Computed values

F1 Se1 Te1 [P-1] | HSE06+D3(BJ) | cell volume V: 127.6 Å³ | number of atoms in the cell: 6
CaO2 [C2/c] | r2SCAN | cell volume V (12 atoms): 151.8 Å³ | volume per atom: 12.65 Å³
Al2 Se6 Zn3 [R3] | r2SCAN | cell volume V (hexagonal axes): 790.0 Å³ | number of atoms in the cell: 33
La1 Pt1 Si1 [I41md] | vdW-DF-cx | cell volume V (12 atoms): 262.8 Å³
Ag1 Ga2 In8 [Immm] | r2SCAN | cell volume V (Z = 2): 533.7 Å³
Mg16 O48 Sn15 Ti1 [R3] | r2SCANh | cell volume V (hexagonal axes, 240 atoms): 2669 Å³
WC-type molybdenum mononitride | AM05 | cell volume V (2 atoms): 19.70 Å³
TaRu3 [Pm-3m] | PBEsol | cell volume V: 57.28 Å³ | number of atoms in the cell: 4 | volume per atom: 14.32 Å³
Ru2 Sn2 Sr1 [I4/mmm] | MS2 | cell volume V: 225.4 Å³ | number of atoms in the cell: 10
Se1 Sn3 Te2 [Immm] | PBEsol | cell volume V (12 atoms): 353.8 Å³ | volume per atom: 29.48 Å³
LaTiO3 [R-3c] | MACE-MPA-0 (machine-learned potential) | cell volume V (hexagonal axes, 30 atoms): 374.3 Å³
Ge1 N4 Si1 Sn1 [I212121] | LDA | cell volume V: 320.1 Å³ | number of formula units Z: 4
TiWO5 [Cc] | r2SCAN | cell volume V: 411.3 Å³ | number of atoms in the cell: 28
Ag1 Cd1 Cu1 Se4 Si1 [I-4] | r2SCAN | cell volume V: 382.6 Å³ | number of formula units Z: 2
Ag1 In3 P2 Te2 [P-4m2] | r2SCAN | cell volume V: 236.7 Å³ | number of formula units Z: 1
rhombohedral bismuth ferrite [R3c] | PBE | cell volume V (hexagonal axes): 383.1 Å³ | number of atoms in the cell: 30
chromium selenide bromide (CrSeBr) [I41md] | PBE | cell volume V: 575.8 Å³ | number of atoms in the cell: 24
InZrS3 [P-3m1] | rev-vdW-DF2 | cell volume V: 239.5 Å³ | number of formula units Z: 2 | volume per atom: 23.95 Å³
Cs1 Sc1 Te2 [P63/mmc] | HSEsol | cell volume V: 276.6 Å³ | number of formula units Z: 2
Ag2 Ir1 O6 W1 [Cmcm] | r2SCAN | cell volume V: 497.6 Å³ | number of formula units Z: 4
B1 Be1 Ta1 [Imma] | r2SCAN | cell volume V (12 atoms): 119.3 Å³
HfFe4Zn [F-43m] | r2SCAN | cell volume V: 325.9 Å³ | number of atoms in the cell: 24
Fr2 K1 Sb1 [P63/mmc] | r2SCAN+rVV10 | cell volume V: 410.8 Å³ | number of formula units Z: 2 | volume per atom: 51.35 Å³
Heusler Co2MnSi [Fm-3m] | r2SCAN | cell volume V (Z = 4): 174.1 Å³